Simulation summary

When the Ta-Mo compound TaMo₁₅ in No. 221 is calculated with HSE12, the conventional cell volume (16 atoms) is 248.0 Å³ and the volume per atom is 15.50 Å³.
When Ni5GeSi in P4/mmm is calculated with GGA-PBEsol, the conventional cell volume (Z = 1) is 79.88 Å³.
We ran vdW-DF3-opt2 on WSe3 in Im-3 and found that its unit-cell volume (32 atoms) is 713.8 Å³.
When Ga₃NAs₂ in No. 156 is calculated with PBEsol+D3(BJ), the volume of the unit cell is 222.3 Å³ and the number of atoms in the cell is 12.
We ran r²SCAN on Cu3SnBr2F6 in C2/m and found that its unit cell volume is 451.4 Å³ and its number of atoms in the cell is 24.
When CuAl in P2/m is calculated with r²SCAN, the unit cell volume is 129.7 Å³ and the number of atoms in the cell is 10.
We ran SevenNet-0 (machine-learned potential) on Ba₃CdN₂O in No. 123 and found that its unit cell volume is 169.2 Å³, its number of atoms in the cell is 7 and its volume per atom is 24.18 Å³.
When beta-MoGe₂ in No. 139 is calculated with PET-MAD-S 1.6 (machine-learned potential), the unit cell volume is 90.16 Å³ and the number of formula units Z is 2.
We ran GGA-PBE on alpha-CsCl in No. 221 and found that its cell volume (Z = 1) is 74.08 Å³ and its volume per atom is 37.04 Å³.
We ran r²SCAN on LiBH₄ in No. 84 and found that its unit cell volume (Z = 4) is 205.9 Å³ and its volume per atom is 8.580 Å³.
We ran PET-OMat-S (machine-learned potential) on Ni₂PAs in No. 38 and found that its volume of the conventional unit cell is 323.2 Å³ and its number of formula units Z is 6.
We ran GGA-PBE on La2YAlO6 in P3m1 and found that its unit cell volume (10 atoms) is 143.2 Å³.
We ran PET-OMat-S (machine-learned potential) on barium zirconium tin oxide (Ba₂ZrSnO₆) in No. 87 and found that its unit cell volume is 298.3 Å³ and its number of atoms in the cell is 20.
When Y₂La₂ON₃ in No. 6 is calculated with GGA-PBEsol, the volume of the unit cell is 126.1 Å³, the number of formula units Z is 1 and the volume per atom is 15.76 Å³.
We ran HSE06+D3(BJ) on C₁₂H₁₆NiO₂S₈ in No. 2 and found that its cell volume V (39 atoms) is 466.3 Å³.
We ran r²SCAN on Hg₃Al₃S₃I₂Br in No. 157 and found that its conventional cell volume (Z = 1) is 356.4 Å³.
When ordered Al₀.₇₅In₀.₂₅O in No. 38 is calculated with GGA-PBEsol, the unit cell volume (16 atoms) is 224.6 Å³.
When PtBiSb in P213 is calculated with r²SCAN+rVV10, the unit cell volume is 288.5 Å³ and the number of atoms in the cell is 12.
When hafnium titanium germanide (HfTi₃Ge₂) in No. 42 is calculated with GGA-PBEsol, the unit cell volume is 398.0 Å³, the number of formula units Z is 4 and the volume per atom is 16.58 Å³.
We ran GGA-PBE on Nb3WSi8 in Immm and found that its cell volume is 348.3 Å³, its number of formula units Z is 2 and its volume per atom is 14.51 Å³.
When SrAlAgSn2 in I-4m2 is calculated with GGA-PBEsol, the cell volume (10 atoms) is 252.5 Å³.
When Pb₃P₂As₄Cl₄ in No. 156 is calculated with rev-vdW-DF2, the cell volume is 347.6 Å³ and the number of atoms in the cell is 13.
When RuCo2Ni in P4/mmm is calculated with optB88-vdW, the cell volume is 46.46 Å³, the number of formula units Z is 1 and the volume per atom is 11.62 Å³.
When Pb₃ZnS₃Te in No. 160 is calculated with BLYP (remark: doubtful: it relaxed to a cell whose proportions differ from the given one's by over 8%), the conventional cell volume (hexagonal axes) is 820.5 Å³, the number of formula units Z is 3 and the volume per atom is 34.19 Å³.